Computed values

[MACE-MPA-0 (machine-learned potential)] beta-Mn2V2O7: volume of the unit cell (Z = 2) = 297.2 Å³
[PBE+D3(BJ)] SnPtSe4 in #164: unit cell volume (Z = 2) = 270.7 Å³
[r2SCAN+D3(BJ)] zircon-type LaVO4: unit cell volume = 361.8 Å³, number of atoms in the cell = 24, volume per atom = 15.07 Å³
[rev-vdW-DF2] CTe in #198: volume of the unit cell (8 atoms) = 155.1 Å³
[DFT-PBEsol] Sc6Zn5Sn in #65: volume of the unit cell (24 atoms) = 446.7 Å³
[DFT-PBEsol] Ta2VW3 in P4/mmm: unit cell volume = 94.61 Å³, number of formula units Z = 1
[DFT (r2SCAN)] Rb2TeO4 in I-4: volume of the conventional unit cell (Z = 2) = 358.5 Å³
[DFT (r2SCAN)] ZnAs2 in P21/c: unit-cell volume (24 atoms) = 558.5 Å³, volume per atom = 23.27 Å³
[PET-OMat-S (machine-learned potential)] MnRhPtAl in #216: conventional cell volume (16 atoms) = 228.2 Å³, volume per atom = 14.26 Å³
[DFT (r2SCAN)] A15 Zr3Hg: volume of the unit cell (Z = 2) = 174.2 Å³
[DFT-PBEsol] La2Ir2Ni in #12: unit cell volume (10 atoms) = 203.5 Å³, volume per atom = 20.35 Å³
[rigid-ion Morse (force field)] ScAlO3 in #161: cell volume V (hexagonal axes, Z = 6) = 301.2 Å³
[PET-OMat-S (machine-learned potential)] WRuNi2Ge2 in #99: unit cell volume (6 atoms) = 81.63 Å³, volume per atom = 13.60 Å³
[hybrid DFT (HSE06)] ordered Mg0.4Cd0.6Se in #119: volume of the conventional unit cell (20 atoms) = 558.2 Å³
[r2SCAN+rVV10] InAu2Sb in #166: volume of the conventional unit cell (hexagonal axes, 12 atoms) = 270.5 Å³
[DFT-PBE] HfIr2Pt in #123: cell volume = 63.24 Å³, number of atoms in the cell = 4
[PBE+D3] wurtzite MgTe: volume of the conventional unit cell = 132.8 Å³, number of atoms in the cell = 4
[hybrid DFT (HSE06)] CsTlIn2ICl3 in Pm: volume of the unit cell (Z = 1) = 328.5 Å³, volume per atom = 41.06 Å³
[DFT-PBEsol] AgInTe2 in #38: cell volume V (Z = 8) = 1062 Å³
[vdW-DF] HfReSe3Te in #156: conventional cell volume (6 atoms) = 160.3 Å³
[DFT (r2SCAN)] TiB in #71: unit cell volume (20 atoms) = 218.6 Å³
[DFT (r2SCAN)] BaAg2SiTe3Se in #35: unit cell volume (32 atoms) = 988.9 Å³
[DFT (r2SCAN)] Ba2SrY3Ag3Ga3 in #44: volume of the unit cell (Z = 2) = 657.4 Å³, volume per atom = 27.39 Å³
[DFT (r2SCAN)] PdZr2N3 in #11: unit cell volume (12 atoms) = 163.4 Å³, volume per atom = 13.62 Å³